Calculated properties

Compound	Space group	System	Theory	Remark	Result	measured
Na3Ce2PaS6	C2/m	-	r2SCAN meta-GGA	-	magnetic moment at the Ce site 1.11 Bohr magnetons; magnetic moment at the Pa site 1.15 Bohr magnetons	-
CsKTlGaPb2	Pmm2	m/n superlattice, m = 1, n = 1	r2SCAN meta-GGA	-	enthalpy of formation -0.2 eV atom⁻¹	-
V2Co3Ga2	R-3m	-	r2SCAN meta-GGA	-	single-crystal elastic constant C11 305 GPa; single-crystal elastic constant C12 104 GPa; single-crystal elastic constant C13 111 GPa; single-crystal elastic constant C33 278 GPa; single-crystal elastic constant C44 55.1 GPa; single-crystal elastic constant C14 1.8 GPa	-
Sr3AuIn	C2/m	-	r2SCAN meta-GGA	-	average Bader charge of Sr 1.18 e; average Bader charge of Au -1.72 e; average Bader charge of In -1.81 e	-
L12 ScAl3	-	-	PBE+D3	-	C33 197 GPa; C44 81.8 GPa; C66 81.8 GPa	-
Sc3RhPdPtGa3	P-6	-	r2SCAN meta-GGA	-	G-modulus 40.8 GPa; elastic modulus (E) 110 GPa; Poisson ratio (ν) 0.35; density 8.14 g/cc; hydrostatic bulk modulus 118 GPa; universal elastic anisotropy (A_U) 1.3	-
CaLaSn2	Amm2	-	r2SCAN meta-GGA	-	plasma frequency along the a axis 3.5 eV; ħω_p,b 1.5 eV; ħω_p,c 2.0 eV	-
SrV2O4	Pmmn	-	r2SCAN+U	-	single-crystal elastic constant C44 47.7 GPa; single-crystal elastic constant C55 71.6 GPa; single-crystal elastic constant C66 24.4 GPa	-
YAg2Ge2	I4/mmm	-	r2SCAN meta-GGA	-	ρλ product along the least favorable axis 24.3 ×10⁻¹⁶ Ω m²	-
6H-perovskite LiBa3Ir2O9	-	-	r2SCAN shifted to the HSE06 gap	-	theoretical absorption onset relative to the band gap 0.18 eV; direct-transition absorption onset at α = 10 × 10⁴ cm⁻¹ 0.57 eV; theoretical maximum power conversion efficiency of a 0.5 μm thick solar cell from direct absorption 5.1 %	-
Cs2Au2Cd3	C2/m	-	r2SCAN meta-GGA	-	CIE L* 79; CIELAB a* 3; b* 0.00; CIE 1976 a,b chroma 3	-
BaFeSn2F8	P-1	-	r2SCAN+U	-	V_zz at the Ba nucleus 17.7 ×10²¹ V/m²; asymmetry parameter of the electric field gradient at Ba 0.77; unsigned quadrupole coupling constant (QCC) of Ba 101 MHz; position of the highest-frequency peak in the barium NQR spectrum 55.4 MHz; V_zz at the Fe nucleus 13.5 ×10²¹ V/m²; asymmetry parameter of the electric field gradient at Fe 0.33	-
interface of BaTiO3 with SrTiO3, strained to SrTiO3 (001)	-	-	a dielectric-dependent hybrid + SOC	-	band offset VBM(BaTiO3) − VBM(SrTiO3) 0.069 eV; theoretical E_g(BaTiO3) 3.203 eV; theoretical E_g(SrTiO3) 3.447 eV	the interface of SrTiO3 with BaTiO3: valence band offset = 0 eV (in size)
Mg3WO6	R-3	-	r2SCAN meta-GGA	-	vibrational free energy at 50 K 72 meV/atom; vibrational free energy at 100 K 71 meV/atom; vibrational free energy at 200 K 63 meV/atom; vibrational free energy at 298 K 49 meV/atom; vibrational free energy at 600 K -29 meV/atom; vibrational free energy at 1000 K -187 meV/atom	-
Ti4WV3C4	R3m	-	PET-OMAD-S (machine-learned potential)	-	lowest zone-center optical phonon frequency (negative if imaginary) 158.2 cm⁻¹	-
Sr2CuO2F2	I4/mmm	-	r2SCAN meta-GGA	may be too low, without LO-TO splitting	highest phonon frequency ω_max 492 cm⁻¹	-
Y4Au3Ga	Pmm2	-	r2SCAN meta-GGA	-	ρλ product along the least favorable axis 55.7 ×10⁻¹⁶ Ω m²	-
LaScGa2	P4/mmm	-	HISS	-	volume 23 A^3/atom	-
ordered Ni3Ga1.5Al0.5	P2_1/m	-	r2SCAN meta-GGA	-	enthalpy of formation -0.4 eV atom⁻¹	-
ordered Hf2.5Zr0.5N2	C2/m	-	r2SCAN meta-GGA	-	G-modulus 109 GPa; elastic modulus (E) 279 GPa	-
ordered LiBr0.8Cl0.2	P3m1	-	r2SCAN meta-GGA	-	effective hole mass parallel to the ab plane 2.0 m_e	-
SrCa2Ir	Cmcm	-	r2SCAN meta-GGA	-	ε″ (interband, 3 eV) 7.9; ε″ (interband, 5 eV) 2.9	-
K2Hg2CdTe4	C2/m	-	r2SCAN+rVV10	-	Te 5s electron count per atom (filled states) 1.9; centroid of the occupied Te 5s PDOS (E_VBM = 0) -10.98 eV; Te 5p electron count per atom (filled states) 5.0; centroid of the occupied Te 5p PDOS (E_VBM = 0) -2.15 eV	-
Ca6Al3Si8N18	P1	-	r2SCAN meta-GGA	-	average Bader charge of Ca 1.51 e; average Bader charge of Al 2.49 e; average Bader charge of Si 3.16 e; average Bader charge of N -2.33 e	-
MgSnP2	I-42d	substitutional aluminum on the tin site	HSE06 hybrid DFT	-	(0/-1) thermodynamic transition level above the valence band edge 0.05 eV; (0/-1) thermodynamic transition level below the conduction band edge 2.04 eV	-
CaCrIn5	P4/mmm	-	r2SCAN meta-GGA	-	CIE L* 86; CIELAB a* 1; b* 0.00; CIE 1976 a,b chroma 1	-
Co2C	Pnnm	-	r2SCAN + SOC	-	orbital moment μ_L of Co for b-axis magnetisation 0.025 Bohr magnetons	-
tetragonal perovskite TiSnO3	P4mm	-	r2SCAN+U, at 0 K, by one route	-	spontaneous polarization P_s 148.0 μC cm⁻²	-
Ca2Mn9O13	P-1	-	HSE06 hybrid DFT	-	max. abs. magnetic moment per Mn atom (within atomic spheres) 4.19 Bohr magnetons	-
NaNbSe2	P6_3/mmc	electron carriers	HSE06 + SOC	-	Seebeck coefficient (1e+18 cm⁻³ doping, 300 K) -578 μV/K; Seebeck coefficient (1e+19 cm⁻³ doping, 300 K) -381 μV/K; Seebeck coefficient (1e+20 cm⁻³ doping, 300 K) -195 μV/K; Seebeck coefficient (1e+21 cm⁻³ doping, 300 K) -68 μV/K	-
La4RuZn2	C2/m	-	r2SCAN meta-GGA	-	ε″ (interband, 3 eV) 12; ε″ (interband, 5 eV) 5.9	-
CaNiRuB2	I-4m2	-	r2SCAN meta-GGA	-	absorption cross section per particle volume (C_abs/V) for a small sphere immersed in water, 400 to 700 nm 18 μm²/μm³; absorption cross section per particle volume (C_abs/V) for a small sphere immersed in water, 700 to 1350 nm 6.3 μm²/μm³	-